First-principles data

[HSE06 with spin–orbit coupling] SiAsS (P-1, triclinic): Seebeck coefficient S of the undoped material in its most conductive direction at 900 K = -502 μV/K, intrinsic thermopower along the third most conductive direction at 900 K = -83 μV/K
[HSE06] ErAgSn (P63mc, hexagonal): Seebeck coefficient S_a of the undoped material at room temperature = -11 μV/K, Seebeck coefficient S_a of the undoped material at 600 K = -20 μV/K, Seebeck coefficient S_a of the undoped material at 900 K = -27 μV/K, intrinsic c-axis thermopower at room temperature = -10 μV/K, intrinsic c-axis thermopower at 600 K = -19 μV/K, intrinsic c-axis thermopower at 900 K = -23 μV/K
[r2SCAN with spin–orbit coupling] IrBiP (P21/c) (remark: The undoped crystal's own electrons and holes change the coefficient by 10 μV/K or more up to 10¹⁸ per cm³ at 300 K, up to 10¹⁹ at 600 K and up to 10²⁰ at 900 K, and the second set's often at heavier doping and lower temperature too. Those values, of which some even have their sign reversed, hang on the gap, and on giving electrons and holes the same relaxation time. r2SCAN usually makes a gap too narrow. HSE06 gives these bands a gap of 0.44 eV): Seebeck coefficient at zero doping and T = 300 K = 56 μV/K, Seebeck coefficient at zero doping and T = 600 K = 22 μV/K, Seebeck coefficient at zero doping and T = 900 K = -5 μV/K
[r2SCAN with spin–orbit coupling] Sr2MgCrN4 (Pmmn, orthorhombic) (remark: The undoped crystal's own electrons and holes change the coefficient by 10 μV/K or more up to 10¹⁸ per cm³ at 900 K, and the second set's often at heavier doping and lower temperature too. Those values hang on the gap, and on giving electrons and holes the same relaxation time. r2SCAN usually makes a gap too narrow. HSE06 gives these bands a gap of 1.97 eV): Seebeck coefficient S_a of the undoped material at 600 K = -670 μV/K, Seebeck coefficient S_a of the undoped material at 900 K = -420 μV/K, intrinsic S_bb(600 K) = -242 μV/K, intrinsic S_bb(900 K) = -181 μV/K, intrinsic c-axis thermopower at 600 K = 580 μV/K, intrinsic c-axis thermopower at 900 K = 464 μV/K
[HSE06 with spin–orbit coupling] Ag3PTe4 (Pmn21, orthorhombic): Seebeck coefficient at zero doping and T = 600 K = -3 μV/K, Seebeck coefficient at zero doping and T = 900 K = 31 μV/K
[r2SCAN with spin–orbit coupling] MgZrN2 (Pnma, orthorhombic): Seebeck coefficient S_a of the undoped material at 900 K = -395 μV/K, intrinsic S_bb(900 K) = 295 μV/K